PBEsol predicts that Ga2AsN (P-4m2) has a S(298.15 K) of 105.64 J/(mol K).
PBEsol gives KYS₂ (R3̄m) a S(298.15 K) of 126.80 J/(mol K).
PBEsol gives LiBiSe2 (R-3m) a S(298.15 K) of 163.80 J/(mol K).
PET-OMAD-S (machine-learned potential) gives 4H-Ge (P63/mmc) a S(298.15 K) of 33.02 J/(mol K). In the lab, Ge (cubic, Fd-3m) shows a standard entropy of 31.09 J/(mol K) (298.15 K).
PBEsol predicts that WAl5 (P6322) has a S(298.15 K) of 142.92 J/(mol K).
PBEsol gives ScAuO₂ (P6₃/mmc) a S(298.15 K) of 100.40 J/(mol K).
PET-OMAD-S (machine-learned potential) gives Ga₂NP (R3m) a S(298.15 K) of 90.84 J/(mol K).
PET-OMAD-S (machine-learned potential) gives khatyrkite (Al₂Cu) a S(298.15 K) of 87.72 J/(mol K).
PET-OMAD-S (machine-learned potential) predicts that rutile GeO2 (P42/mnm) (at 8 GPa) has a S(298.15 K) of 41.52 J/(mol K). In experiments on GeO2 (tetragonal, P42/mnm) at ambient pressure, the standard entropy is 9.5 cal/(mol K) (298 K).
PBEsol gives NaNbS₂ (P6₃/mmc) a S(298.15 K) of 96.48 J/(mol K).
PET-OMAD-S (machine-learned potential) predicts that B₃N₂P (I4̄m2) has a S(298.15 K) of 36.318 J/(mol K).
PBEsol predicts that 4H diamond (C) has a S(298.15 K) of 2.424 J/(mol K). Experimentally, C (graphite, P63/mmc) has a standard entropy of 5.7 J/(mol K) (298 K).
PBEsol predicts that AlB2-type YB₂ (P6/mmm) (at p = 12 GPa) has a S(298.15 K) of 42.54 J/(mol K).
PBEsol predicts that CaBGeH (P3m1) has a S(298.15 K) of 71.36 J/(mol K).
PET-OMAD-S (machine-learned potential) gives alpha-quartz SiO₂ a S(298.15 K) of 44.58 J/(mol K). Experiment gives it a standard entropy of 42.1 J/(mol K) (quartz, 298 K).
PET-OMAD-S (machine-learned potential) predicts that wurtzite SiC has a S(298.15 K) of 17.198 J/(mol K). In experiments on SiC (phase not stated), the standard entropy is 17 J/(mol K) (298 K).
PET-OMAD-S (machine-learned potential) gives CdGeN2 (R3m) a S(298.15 K) of 90.20 J/(mol K).
PBEsol predicts that RbLiS (P4/nmm) has a S(298.15 K) of 98.22 J/(mol K).
PET-OMAD-S (machine-learned potential) gives MgCdTe2 (P3m1) a S(298.15 K) of 174.00 J/(mol K).
PET-OMAD-S (machine-learned potential) gives 2H-AgGaO₂ a S(298.15 K) of 91.72 J/(mol K).
PBEsol predicts that K₄BeP₂ (R3̄m) has a S(298.15 K) of 262.57 J/(mol K).
PET-OMAD-S (machine-learned potential) gives MgZnSSe (P3m1) a S(298.15 K) of 128.28 J/(mol K).
PET-OMAD-S (machine-learned potential) gives Ta2VN3 (P-6m2) a S(298.15 K) of 97.62 J/(mol K).
PET-OMAD-S (machine-learned potential) predicts that CaCd₂Sb₂ (P3̄m1) has a S(298.15 K) of 226.70 J/(mol K).